{"formula": "CaCo₃As₈O₁₆", "sg": "P2/m", "xc": "r²SCAN+U", "bulk elastic modulus [GPa]": 59}
{"formula": "lanthanum copper germanide La₃Cu₄Ge₄", "sg": "Immm", "xc": "r²SCAN", "Ge 4s electron count per atom (filled states)": 1.4, "barycentre of the filled part of the Ge 4s band referenced to the Fermi energy [eV]": -8.64, "Ge 4p electron count per atom (filled states)": 3.2, "barycentre of the filled part of the Ge 4p band referenced to the Fermi energy [eV]": -2.55}
{"formula": "SrMgAl2Ge2", "sg": "P-3m1", "xc": "r²SCAN", "remark": "metallic, and in good metals electrons carry most of the heat", "κe (Wiedemann–Franz, 300 K) [W/mK]": 37, "B/G ratio": 2.32, "longitudinal sound velocity vL [km/s]": 4.45, "S-wave velocity VS [km/s]": 2.33, "average elastic wave velocity vm [km/s]": 2.61, "θD [K]": 279, "glass limit of κ_lat [W/mK]": 0.65}
{"formula": "NbOF3", "sg": "Cmcm", "case": "F vacancy, site 8g at 0.22 0.29 0.25", "xc": "DD-RSH-CAM", "remark": "further charges may be stable", "(+1/0) charge transition level above the VBM [eV]": 5.24, "(+1/0) charge transition level below the CBM [eV]": 0.61}
{"formula": "cesium thallium chromium bromide Cs₂TlCrBr₆", "sg": "Fm3̄m", "xc": "r²SCAN+U+rVV10", "Cr-projected spin moment magnitude from a calculation with spin-orbit coupling [Bohr magnetons]": 2.96}
{"formula": "GaAl4SbAs4", "sg": "Imm2", "case": "at 6 GPa", "xc": "r²SCAN", "unit-cell parameter a [Å]": 3.988, "lattice constant b [Å]": 19.93, "lattice parameter c [Å]": 5.622, "density ρ [g/cm3]": 4.454, "⟨dNN⟩ [Å]": 2.418}
{"formula": "CdZnTe2", "sg": "Cm", "case": "interstitial H", "xc": "DD-RSH-CAM", "(+1/-1) charge transition level above the VBM [eV]": 1.23, "(+1/-1) charge transition level below the CBM [eV]": 1.03}
{"formula": "Pd₃Au₄Zn₂ intermetallic", "sg": "Immm", "xc": "r²SCAN", "interband contribution to ε2 at 0.5 eV": 54, "interband contribution to ε2 at 0.75 eV": 28, "interband contribution to ε2 at 1 eV": 20, "interband contribution to ε2 at 1.25 eV": 17, "interband contribution to ε2 at 1.5 eV": 16, "interband contribution to ε2 at 2 eV": 13}
{"formula": "cubic ZrC", "xc": "vdW-DF2", "theoretical band gap [eV]": 0.00}
{"formula": "Zn(AsF₆)F", "sg": "Imma", "case": "hole-type charge carriers", "xc": "HSE06 + SOC", "S at carrier concentration 1e+18 cm⁻³ and T = 300 K [μV K⁻¹]": 618, "S at carrier concentration 1e+19 cm⁻³ and T = 300 K [μV K⁻¹]": 420, "S at carrier concentration 1e+20 cm⁻³ and T = 300 K [μV K⁻¹]": 231, "S at carrier concentration 1e+21 cm⁻³ and T = 300 K [μV K⁻¹]": 84}
{"formula": "C4H10N12O8", "sg": "C2/c", "xc": "HSE06", "theoretical band gap [eV]": 4.30}
{"formula": "Zn₅Se₂S₂Te", "sg": "Imm2", "xc": "Stillinger-Weber (force field)", "modulus of rigidity (Hill average) [GPa]": 33.41, "aggregate Young's modulus Y (VRH) [GPa]": 88.16, "ω_max(Γ) of the simulation cell [cm⁻¹]": 431.6, "energy of mixing ΔE_mix (reference states: Zn₅Se₄Te and Zn₅S₄Te, both in space group Imm2) [meV atom⁻¹]": 2.647, "Poisson's ratio (Hill)": 0.319, "polycrystalline longitudinal sound velocity [km/s]": 5.058}